Calculated properties

compound; symmetry; theory; lowest optical phonon at the zone centre (negative if imaginary) [cm⁻¹]; mean linear thermal expansion coefficient at 300 K [10⁻⁶/K]; mean Grüneisen parameter at 300 K; heat capacity at constant pressure at 300 K [J/(mol K)]; entropy at 298.15 K [J/(mol K)]
TiOsIrIn; F-43m; PBEsol; 163.7; 7.120; 2.027; 95.48; 132.12